Simulation summary

Compound & Space group & System & Functional & Remark & Result & measured \\
\hline
Ca4PtO6 & #167 & - & r2SCAN meta-GGA & - & shear modulus G 56 GPa; Young's modulus E 146 GPa & - \\
Ca2NiAu3Ga4 & #115 & ε_biax = +2.4% in the (100) plane & DFT (PBEsol) & doubtful & E(ε) − E(0) 8.167 meV/atom & - \\
CdxMg1−xTe (x = 0.114) & #216 & chemically disordered alloy & HSE06 hybrid DFT & - & X-valley bandgap measured from the VBM 3.51 eV & - \\
hexagonal CdS(11-20) with a TiAl3(101) overlayer & - & - & r2SCAN+rVV10 & - & shortest nearest-neighbor distance across the interface 2.28 Å; interface dipole Δ 0.0284 eV & - \\
SmTe3 (samarium tritelluride) & #63 & - & r2SCAN+rVV10 & - & ε_1 at 633 nm -2.6; imaginary permittivity ε″ at 633 nm 2.7 & - \\
V2MoFe & P4/mmm & - & r2SCAN meta-GGA & - & V 3d projected DOS at the Fermi level (states/eV per V atom) 0.69; Mo 4d projected DOS at the Fermi level (states/eV per Mo atom) 0.28; Fe 3d projected DOS at the Fermi level (states/eV per Fe atom) 0.35 & - \\
Mg3Zn5S5Se3 & P3m1 & neutral Zn-on-Mg antisite (site 3 of 3), 48-atom cell & r2SCAN meta-GGA & - & average outward breathing displacement of the defect's nearest neighbours -0.081 Å; displacement d_max of the most displaced host atom 0.083 Å & - \\
ordered BeGeAs1.5P0.5 & #5 & - & r2SCAN with spin–orbit coupling & The undoped crystal's own electrons and holes change the coefficient by 10 μV/K or more up to 10¹⁸ per cm³ at 900 K, and the second set's often at heavier doping and lower temperature too. Those values hang on the gap, and on giving electrons and holes the same relaxation time. r2SCAN usually makes a gap too narrow. HSE06 gives these bands a gap of 1.24 eV & intrinsic electrical conductivity divided by the relaxation time at 600 K 0.0011 ×10¹⁸ per Ω m s; intrinsic electrical conductivity divided by the relaxation time at 900 K 0.035 ×10¹⁸ per Ω m s & - \\
Cs4RbAuO2S & #123 & - & r2SCAN meta-GGA & - & G_VRH 8.85 GPa; aggregate Young's modulus Y (VRH) 23.48 GPa; single-crystal elastic constant C11 39.61 GPa; single-crystal elastic constant C12 9.03 GPa; single-crystal elastic constant C13 13.54 GPa & - \\
Ga3AlAs3Sb & R3m & -1.2% biaxial strain in the (0001) plane & HSE06 hybrid DFT & - & unit cell dimension a 4.046 Å; cell parameter along the c axis 40.45 Å; calculated density 5.062 g/cc; mean NN distance 2.472 Å; shortest center-to-vertex distance in the Al coordination polyhedron 2.468 Å; first-shell Al bond distance (max.) 2.662 Å & - \\
NaCaYWO6 & #4 & - & a switching path (energies and Berry phases in r2SCAN) & - & theoretical polarization switching field 52.4 MV/cm & - \\
ZnBeSe2 & #122 & - & r2SCAN shifted to the HSE06 gap & - & energy at which direct absorption first reaches 1 per micrometre 3.65 eV; calculated onset–gap separation (E_onset − E_gap) 0.04 eV; energy at which direct absorption first reaches 10 per micrometre 4.44 eV; coefficient of direct absorption for 589 nm light 0.00 per μm; theoretical maximum power conversion efficiency of a 0.5 μm thick solar cell from direct absorption 0.7 % & - \\
Zn3Ge5 & #166 & - & HSE06 hybrid DFT & doubtful & DOS near E_F (about ±0.2 eV) 0.381 states/eV per atom & - \\
Pd2Pt2NiCu3 & P4/mmm & 2 + 2 superlattice & r2SCAN meta-GGA & - & DOS near E_F (about ±0.4 eV) 0.752 states/eV per atom; spin polarization ratio near the Fermi energy -28.65 %; maximum spin magnetic moment on a single atom 1.101 Bohr magnetons; orbital magnetic moment of the most magnetic element 0.074 Bohr magnetons & - \\
Pt8Zn2Si & C2/m & - & r2SCAN meta-GGA & - & formation energy per atom -0.40 eV/atom & - \\
Ga2Al2BP5 & #160 & - & PET-OMAD-S (machine-learned potential) & - & G_VRH 48.21 GPa; aggregate Young's modulus Y (VRH) 122.6 GPa; single-crystal elastic constant C11 153.8 GPa; single-crystal elastic constant C12 57.32 GPa; single-crystal elastic constant C13 47.68 GPa; single-crystal elastic constant C33 191.9 GPa & - \\
Sc3Zr3FeSb2 & #189 & - & r2SCAN meta-GGA & - & R(450 nm) 44 %; R(550 nm) 49 %; R(633 nm) 51 %; R(650 nm) 51 % & - \\
Tl2PtBr4Cl2 & C2/m & - & r2SCAN+rVV10 & - & mean Bader charge on thallium atoms 0.75 e; mean Bader charge on platinum atoms 0.80 e; mean Bader charge on bromine atoms -0.34 e; mean Bader charge on chlorine atoms -0.46 e & - \\
CdGaON & #29 & - & r2SCAN meta-GGA & - & mean Bader charge on cadmium atoms 1.15 e; mean Bader charge on gallium atoms 1.71 e; mean Bader charge on oxygen atoms -1.28 e; mean Bader charge on nitrogen atoms -1.59 e & - \\
NbPt14Zn & #123 & - & r2SCAN meta-GGA & - & formation energy per atom -0.29 eV/atom & - \\
TaMoCr2C2 & #6 & - & HSE06 hybrid DFT & - & V/N 11.2 Å3/atom & - \\
In2SnS & #31 & - & r2SCAN meta-GGA & - & calculated band gap 0.00 eV & - \\
chalcopyrite copper aluminum diselenide & - & selenium self-interstitial & DD-RSH-CAM & - & trap level E_t − E_v (+/0) 0.21 eV; trap depth E_c − E_t (+/0) 2.83 eV; trap level E_t − E_v (0/2-) 2.50 eV; trap depth E_c − E_t (0/2-) 0.54 eV & - \\
Y4Si3 & #220 & - & r2SCAN meta-GGA & - & formation energy per atom -0.83 eV/atom & - \\
AgCd2InS4 & I-42m & Li on Cd's site & HSE06 hybrid DFT & - & trap level E_t − E_v (0/-) 0.10 eV; trap depth E_c − E_t (0/-) 1.66 eV & - \\
UFeAl & Amm2 & - & r2SCAN meta-GGA & - & mean Bader charge on uranium atoms 0.85 e; mean Bader charge on iron atoms -1.59 e; mean Bader charge on aluminum atoms 0.74 e & - \\
olivine-type Mn2GeSe4 & - & - & r2SCAN meta-GGA & - & energy above the hull (EAH) 6 meV/atom; energy of cohesion 3.59 eV/atom; calculated density 5.04 g/cc & Mn2GeSe4 (orthorhombic): density 5.062 g/cm³ (X-ray density from lattice parameters) \\
kesterite Ag2ZnSiSe4 & - & silver antisite on the zinc site, at the chemical potential limit most favorable to the defect & r2SCAN with HSE06 band edges & - & formation energy E_f of the defect with charge 0 for a Fermi level at the top of the valence band 0.79 eV; formation energy E_f of the defect with charge -1 for a Fermi level at the top of the valence band 1.13 eV & - \\
orthorhombic BaTiO3(010) with a Ba3As14(010) overlayer & - & - & r2SCAN+rVV10 & - & ideal work of separation 0.29 J/m2; shortest nearest-neighbor distance across the interface 1.78 Å; interface dipole Δ 0.51 eV & - \\
Li4YSbO6 & C2 & - & HSE06 hybrid DFT & - & calculated band gap 5.17 eV & - \\
Sr2CuCrO3S & #59 & two-up, two-down spin sequence & WC+U & - & magnetization M 0.00 μB per atom & - \\
Bi2CoSnO6 & #14 & at T = 300 K & r2SCAN+U & - & median MFP of heat-carrying phonons 1.9 nm; median speed of heat-carrying phonons 1.9 km s⁻¹; median heat-carrier lifetime 1.5 ps & - \\